DFT results

formula, space group, system, lab value, method, calculated smallest direct gap [eV]
6H-SiC, P63mc, +2% biaxial strain in the (11-20) plane, "unstrained SiC (3C, F-43m): smallest direct gap = 5.8 eV (X5v-X1c critical point transition, assigned with band calculation, reflectivity)", hybrid DFT (HSE06), 4.003
Al2PAs, R-3m, on the lattice of Ga2PAs, -, hybrid DFT (HSE06), 1.234
RbAlS2 (rubidium aluminum sulfide), P42/m, -, -, DFT (LDA), 3.350
W3Ge2Si4, C222, -, -, hybrid DFT (HSE06), 0.911
LaSO, Cmce, +3.6% shear strain between [100] and [001], -, evGW0@r2SCAN, 4.119
BiTeF, R-3m, -, -, hybrid DFT (HSE06), 1.658
Tl2HSeBr, P21/m, -, -, M05-2X, 4.553
Rb2SrSn2Te4, C2/m, -, -, vdW-DF-C09, 0.715